Simulation summary

With PBE+D3, we obtain for Li2AgSn2 in I41/amd a unit cell volume of 414.5 Å³ and a number of formula units Z of 4.
Calculations on C5H8Cl3MnNO in P21/c with r2SCAN+rVV10 yield a unit cell volume (76 atoms) of 916.6 Å³.
Calculations on Ho6RhAu2 in P-62m with r²SCAN yield a unit cell volume (9 atoms) of 225.5 Å³.
With r2SCAN+rVV10, we obtain for AgBiF7 in Imma a unit cell volume of 612.7 Å³ and a number of formula units Z of 4.
Calculations on anatase-type zirconia in I41/amd with r²SCAN yield a unit cell volume of 172.3 Å³ and a number of atoms in the cell of 12.
Calculations on C2H3MnN9O in P21/c with r2SCAN+rVV10 yield a unit cell volume (Z = 4) of 623.4 Å³ and a volume per atom of 9.740 Å³.
Calculations on LaGa2Cu3O6 in C2/m with r²SCAN yield a unit cell volume of 310.2 Å³ and a number of formula units Z of 2.
With BEEF-vdW, we obtain for barium zincate in P4/nmm a unit cell volume of 126.8 Å³, a number of atoms in the cell of 8 and a volume per atom of 15.85 Å³.
Calculations on ZnSc4As4S in R3m with PBEsol yield a unit cell volume (hexagonal axes, Z = 3) of 780.0 Å³ and a volume per atom of 26.00 Å³.
Calculations on MgSnGeO3 in Cm with r²SCAN yield a unit cell volume of 379.8 Å³ and a number of atoms in the cell of 24.
With PBEsol, we obtain for In6WO12 in R-3 a unit cell volume (hexagonal axes) of 702.2 Å³ and a number of atoms in the cell of 57.
With r²SCAN, we obtain for Y2Pt2In in P4/mbm a unit cell volume (10 atoms) of 219.9 Å³.
With r2SCAN+D3(BJ), we obtain for InSb3STe3Se2 in Cm a unit cell volume (Z = 2) of 593.3 Å³ and a volume per atom of 29.67 Å³.
Calculations on SnReTe4 in P3m1 with rev-vdW-DF2 yield a unit cell volume of 170.2 Å³, a number of atoms in the cell of 6 and a volume per atom of 28.36 Å³.
With rSCAN, we obtain for CoCuSnBi in P3m1 a unit cell volume (4 atoms) of 74.74 Å³ and a volume per atom of 18.68 Å³.
With PET-MAD-S 1.6+D3(BJ) (machine-learned potential), we obtain for ZrSnS4 in P-4m2 a unit cell volume of 560.2 Å³ and a number of atoms in the cell of 24.
With PET-OMat-S+D3(BJ) (machine-learned potential), we obtain for Rb2NaInCl6 in Fm-3m a unit cell volume of 1140 Å³ and a number of atoms in the cell of 40.
With r2SCAN+rVV10, we obtain for Sn2BiTaO6 in Pmm2 a unit cell volume of 160.3 Å³ and a number of formula units Z of 1.
Calculations on SrCo3Rh2P2 in Cm with PBEsol yield a unit cell volume (16 atoms) of 223.7 Å³.
With r²SCAN, we obtain for La2SiI in R-3m a unit cell volume (hexagonal axes, 12 atoms) of 401.8 Å³.
Calculations on AsSBr in Ama2 with HSE06+D3 yield a unit cell volume of 347.4 Å³ and a number of formula units Z of 4.
Calculations on CaFe2Al9 in P6/mmm with r²SCAN yield a unit cell volume (12 atoms) of 205.7 Å³.
Calculations on PaCo2 in I41/amd with r²SCAN yield a unit cell volume of 194.3 Å³ and a number of formula units Z of 4.
With PBE, we obtain for Tl2CdSnTe4 in I-42m a unit cell volume (Z = 2) of 552.6 Å³.
Calculations on Sr3O2Cl2 in R-3m with r2SCAN+rVV10 yield a unit cell volume (hexagonal axes) of 463.3 Å³ and a number of atoms in the cell of 21.
With PBEsol+D4, we obtain for Au2PCl in R3m a unit cell volume (hexagonal axes) of 251.4 Å³ and a number of formula units Z of 3.
With LDA, we obtain for Ag3Cu2NiSn2 in R3m a unit cell volume (hexagonal axes, 24 atoms) of 373.7 Å³.
With PBEsol0, we obtain for Cd2BN2Cl in C2/c a unit cell volume (24 atoms) of 410.6 Å³.
Calculations on Ga4AlN5 in R3m with HSE06 yield a unit cell volume (hexagonal axes) of 335.3 Å³ and a number of formula units Z of 3.
With WC, we obtain for cubic double perovskite Cs2KInCl6 a unit cell volume of 1298 Å³ and a number of atoms in the cell of 40.
Calculations on NaRbTeSe in P3m1 with HSE06 yield a unit cell volume of 152.0 Å³ and a number of formula units Z of 1.
With PBE+D3(BJ), we obtain for Mg2AsBr in R3m a unit cell volume (hexagonal axes, 12 atoms) of 335.4 Å³.